Calculations on MoFe₃Si₂ in No. 123 with HISS yield a density of states within about 0.2 eV of the Fermi energy of 0.253 states/eV per atom.

Calculations on Hf₂Co₆C in No. 225 with vdW-DF-cx yield a density of states within about 0.2 eV of the Fermi energy of 0.748 states/eV per atom, a DOS spin polarization near E_F of -7.79 % and a maximum atom-resolved spin moment of 0.247 Bohr magnetons.

Calculations on SrMnCoP₂ in No. 119 (fixed SrMnIrP₂ cell) with DFT-LDA yield a density of states within about 0.2 eV of the Fermi energy of 0.485 states/eV per atom.

Calculations on Mg₄Pt₂Ag in No. 166 (-0.8% isotropic strain within the (0001) plane) with r²SCAN yield a density of states within about 0.2 eV of the Fermi energy of 0.343 states/eV per atom, a ΔE vs. the undeformed cell of 1.246 meV/atom and a mean in-plane stress (negative in compression) of -1.325 GPa.

With GGA-PBEsol, we obtain for Ti₂W₃ in No. 166 a density of states within about 0.2 eV of the Fermi energy of 1.131 states/eV per atom, a ħω_p (directional average) of 5.035 eV, a Drude ħω_p (ab-plane component) of 5.000 eV, a Drude ħω_p (c-axis component) of 5.106 eV, a ⟨ρλ⟩ (orientational average) of 7.769 10⁻¹⁶ Ω m² and an in-plane ρλ product of 7.811 10⁻¹⁶ Ω m².

With r²SCAN, we obtain for the B2 neptunium monotelluride (110) surface (7.8-Å-thick slab) a density of states within about 0.2 eV of the Fermi energy of 1.091 states/eV per atom, a DOS spin polarization near E_F of 75.45 % and a maximum atom-resolved spin moment of 4.430 Bohr magnetons.

Calculations on MoNiAg₂Al₆ in No. 38 (at 3 GPa) with DFT-LDA yield a density of states within about 0.2 eV of the Fermi energy of 0.333 states/eV per atom.

Calculations on ZrMoSi₆ in No. 123 with HISS yield a density of states within about 0.2 eV of the Fermi energy of 0.470 states/eV per atom, a DOS spin polarization near E_F of 0.69 % and a maximum atom-resolved spin moment of 0.788 Bohr magnetons.

With vdW-DF3-opt2, we obtain for Hf₅Os₄Co in No. 123 a density of states within about 0.2 eV of the Fermi energy of 0.409 states/eV per atom.

Calculations on the Fe₄Co₃Pd (110) surface in No. 141 (10.2-Å-thick slab) with r²SCAN yield a density of states within about 0.2 eV of the Fermi energy of 0.588 states/eV per atom, a DOS spin polarization near E_F of -49.95 % and a maximum atom-resolved spin moment of 3.291 Bohr magnetons.

With HSE, we obtain for Sc₆MgZnO₂ in No. 225 (under biaxial strain of +1.6% in the (110) plane, other dimensions fixed) a density of states within about 0.2 eV of the Fermi energy of 0.429 states/eV per atom, a ΔE vs. the undeformed cell of 6.654 meV/atom and a mean in-plane stress (negative in compression) of 3.694 GPa.

Calculations on NiAgAl₄ in No. 123 with MN15-L yield a density of states within about 0.2 eV of the Fermi energy of 0.355 states/eV per atom.

Calculations on In₃Se₂S₂ in No. 12 (-4.5% isotropic strain within the (001) plane) with r²SCAN yield a density of states within about 0.2 eV of the Fermi energy of 0.185 states/eV per atom, a ΔE vs. the undeformed cell of 34.67 meV/atom and a mean in-plane stress (negative in compression) of -5.387 GPa.

Calculations on V₃GeC in No. 63 with vdW-DF-C09 yield a density of states within about 0.2 eV of the Fermi energy of 0.627 states/eV per atom.

With DFT-LDA, we obtain for BiSbAs2 in R3m (+1% uniaxial strain along [1-100]) a density of states within about 0.2 eV of the Fermi energy of 0.189 states/eV per atom, a mean Fermi velocity ⟨v_F⟩ of 4.957 10⁵ m/s, a ΔE vs. the undeformed cell of 0.585 meV/atom and a σ (uniaxial, tension positive) of 0.741 GPa.

Calculations on MnFeS₂ in No. 115 (-1% isotropic strain within the (001) plane) with rev-vdW-DF2+SOC (remark: not the ground state; doubtful: the run may have ended in a false, metastable or unconverged electronic or spin state) yield a density of states within about 0.2 eV of the Fermi energy of 1.162 states/eV per atom, a maximum atom-resolved spin moment of 1.024 Bohr magnetons and a maximum absolute site-resolved orbital moment m_orb of 0.021 Bohr magnetons.

With r²SCAN+D3(BJ), we obtain for TaTe2 in R3m a density of states within about 0.2 eV of the Fermi energy of 0.857 states/eV per atom and a mean Fermi velocity ⟨v_F⟩ of 2.758 10⁵ m/s.

With DFT-LDA, we obtain for CoPdGeSi3 in R3m (on the lattice of CoNiGeSi3) a density of states within about 0.2 eV of the Fermi energy of 0.156 states/eV per atom.

With r²SCAN, we obtain for Co₄ZnSi₃ in No. 146 (-2.4% isotropic strain within the (0001) plane) a density of states within about 0.2 eV of the Fermi energy of 0.233 states/eV per atom, a DOS spin polarization near E_F of -18.37 %, a maximum atom-resolved spin moment of 0.659 Bohr magnetons and a mean in-plane stress (negative in compression) of -11.24 GPa.

With DFT-LDA, we obtain for NbMoTe₄ in No. 38 a density of states within about 0.2 eV of the Fermi energy of 0.603 states/eV per atom.

Calculations on CoPt₈ in No. 139 (-0.75% isotropic strain within the (001) plane) with HSE yield a density of states within about 0.2 eV of the Fermi energy of 0.612 states/eV per atom, a DOS spin polarization near E_F of 0.70 % and a maximum atom-resolved spin moment of 2.517 Bohr magnetons.

With DFT-LDA, we obtain for ZrWGe in No. 129 a density of states within about 0.2 eV of the Fermi energy of 0.668 states/eV per atom.

With GGA-PBEsol, we obtain for antiperovskite Sc₃InN (-1.2% uniaxial strain parallel to [110]) a density of states within about 0.2 eV of the Fermi energy of 0.456 states/eV per atom, a ΔE vs. the undeformed cell of 1.662 meV/atom and a σ (uniaxial, tension positive) of -2.631 GPa.

Calculations on AgCuZnGeTe₄ in No. 82 (+0.75% isotropic strain within the (001) plane) with r²SCAN-L yield a density of states within about 0.2 eV of the Fermi energy of 0.090 states/eV per atom.

With HSE, we obtain for Zr₆CuSn in No. 200 a density of states within about 0.2 eV of the Fermi energy of 0.412 states/eV per atom.

Calculations on ScIrRhGa in No. 216 with LDA (VWN) yield a density of states within about 0.2 eV of the Fermi energy of 0.176 states/eV per atom and a mean Fermi velocity ⟨v_F⟩ of 4.426 10⁵ m/s.

Calculations on CaFe2Al3 in P4/mmm (+3.38% shear strain between [110] and [001]) with GGA-PBEsol (remark: doubtful: it relaxed to a cell whose proportions differ from the given one's by over 8%) yield a density of states within about 0.2 eV of the Fermi energy of 0.905 states/eV per atom, a DOS spin polarization near E_F of -55.64 %, a maximum atom-resolved spin moment of 0.578 Bohr magnetons, a ΔE vs. the undeformed cell of 4.565 meV/atom and a shearing stress of 2.921 GPa.

Calculations on Nb₂TiN₃ in No. 71 (under biaxial strain of +3% in the (100) plane, other dimensions fixed) with r²SCAN+D3(BJ) yield a density of states within about 0.2 eV of the Fermi energy of 0.438 states/eV per atom, a ΔE vs. the undeformed cell of 40.18 meV/atom and a mean in-plane stress (negative in compression) of 19.54 GPa.

With r²SCAN, we obtain for TaPt in P4/mmm a density of states within about 0.2 eV of the Fermi energy of 0.530 states/eV per atom and a mean Fermi velocity ⟨v_F⟩ of 6.530 10⁵ m/s.

With r²SCAN, we obtain for β1-trinickel silicide a density of states within about 0.2 eV of the Fermi energy of 0.548 states/eV per atom and a mean Fermi velocity ⟨v_F⟩ of 1.572 10⁵ m/s.

With r²SCAN+SOC, we obtain for UIrGa₅ in No. 123 (+0.5% uniaxial strain parallel to [100]) a density of states within about 0.2 eV of the Fermi energy of 0.543 states/eV per atom.

With HSE06+D3(BJ), we obtain for ordered PtS₀.₅Se₁.₅ in No. 8 (at 4 GPa) a density of states within about 0.2 eV of the Fermi energy of 0.104 states/eV per atom.